First-principles data

monoclinic ZrO2 (P21/c) was studied in DFT (r2SCAN), where its maximum polar LO phonon wavenumber equals 806 cm-1. Experiment gives ZrO2 (fluorite, Fm-3m) a zone-centre LO phonon of 680 cm⁻¹. Within r2SCAN and HSE06, Mg2In3CrS8 (R-3m) is found to have a maximum polar LO phonon wavenumber of 396 cm-1. Na6PbO5 (I4mm) was studied in DFT (r2SCAN), where its maximum polar LO phonon wavenumber equals 566 cm-1. Within r2SCAN+U and HSE06, gaspéite (nickel carbonate) is found to have a maximum polar LO phonon wavenumber of 1581 cm-1. Within r2SCAN+U and HSE06, orthorhombic neodymium chromite is found to have a maximum polar LO phonon wavenumber of 711 cm-1. Within r2SCAN+U and HSE06, Ca2MnO4 (I4/mmm) is found to have a maximum polar LO phonon wavenumber of 868 cm-1. Tl₄O₃ (P2₁/m) was studied in r2SCAN and r2SCAN+rVV10, where its maximum polar LO phonon wavenumber equals 429 cm-1. V₄Y₃LaO₁₆ (C222) was studied in DFT (r2SCAN), where its maximum polar LO phonon wavenumber equals 960 cm-1. Within DFT (r2SCAN), magnesium boron nitride (Mg₃BN₃) (P4/mmm) is found to have a maximum polar LO phonon wavenumber of 1835 cm-1. Mg₂MnO₅B (Pbam) was studied in r2SCAN+U and HSE06, where its maximum polar LO phonon wavenumber equals 1371 cm-1. Within DFT (r2SCAN), Ge2ON2 (Imm2) is found to have a maximum polar LO phonon wavenumber of 951 cm-1.